Crystal  Space group  Method  Remark  Result
trigonal bismuth gallium sulfide BiGaS3  #164  r²SCAN+rVV10  -  conventional cell volume (Z = 2) 242.6 Å³
monoclinic C1 Ge5 Pb1 Si5  #8  GFN1-xTB (tight binding)  -  conventional cell volume 526.5 Å³; number of formula units Z 2
monoclinic tantalum niobium nitride Ta3NbN4  #12  PBEsol  -  conventional cell volume 334.5 Å³; number of formula units Z 4
tetragonal Rh-Zn-Mg compound Rh2ZnMg  #123  MS-PBEl  -  conventional cell volume 56.62 Å³; number of formula units Z 1
CaPdSn2  Cmcm  HSE06  -  conventional cell volume 394.8 Å³; number of atoms in the cell 16
hexagonal thallium vanadium oxide Tl3VO4  #173  r²SCAN  -  conventional cell volume 343.8 Å³; number of formula units Z 2; volume per atom 21.49 Å³
sulvanite Cu3VS4  #215  r²SCAN+D3(BJ)-ATM  -  conventional cell volume (8 atoms) 152.2 Å³
trigonal platinum sulfide PtS2  #164  PBE+D3(BJ)  -  conventional cell volume (3 atoms) 51.79 Å³
orthorhombic molybdenum tungsten nickel silicide MoW3NiSi7  #25  optPBE-vdW  -  conventional cell volume (Z = 1) 189.4 Å³; volume per atom 15.79 Å³
tetragonal Ge1 O4 Zr1  #119  PBEsol  -  conventional cell volume (12 atoms) 149.2 Å³
Ti3Zn2Si  P4/mmm  PBEsol  -  conventional cell volume 87.07 Å³; number of formula units Z 1
cubic molybdenum silicide MoSi  #221  HSE06  -  conventional cell volume 27.51 Å³; number of formula units Z 1
orthorhombic cesium samarium zinc telluride CsSmZnTe3  #63  r²SCAN+rVV10  -  conventional cell volume (24 atoms) 873.4 Å³
orthorhombic indium tungsten nitride InWN3  #26  PET-MAD-S 1.6 (machine-learned potential)  -  conventional cell volume (10 atoms) 126.9 Å³
monoclinic titanium vanadium oxide Ti3VO8  #8  PET-OMat-S+D3(BJ) (machine-learned potential)  -  conventional cell volume (24 atoms) 288.1 Å³
cubic Zr-W-Tc compound Zr2WTc  #225  r²SCAN+rVV10  -  conventional cell volume (Z = 4) 287.5 Å³; volume per atom 17.97 Å³
ZnTe  F-43m  PBE  -  conventional cell volume 236.1 Å³; number of atoms in the cell 8
tetragonal ordered LiIn0.5Al0.5S2  #82  PBEsol  -  conventional cell volume 335.0 Å³; number of atoms in the cell 16
Ga2HfO3  P21/c  r²SCAN  -  conventional cell volume 349.7 Å³; number of formula units Z 4
monoclinic Y-Cd-In compound YCdIn2  #12  PBEsol  -  conventional cell volume 185.0 Å³; number of atoms in the cell 8; volume per atom 23.13 Å³
monoclinic Bi1 Sb1 Te3  #5  SevenNet-l3i5 (machine-learned potential)  doubtful: it relaxed to a cell whose proportions differ from the given one's by over 8%  conventional cell volume (Z = 4) 741.0 Å³
antifluorite K2O  -  r²SCAN  -  conventional cell volume (Z = 4) 257.8 Å³
hexagonal zirconium osmium germanide ZrOsGe  #189  HSE06  -  conventional cell volume 148.0 Å³; number of formula units Z 3
Ba2IrPdO6  Fm-3m  r²SCAN  -  conventional cell volume (Z = 4) 544.7 Å³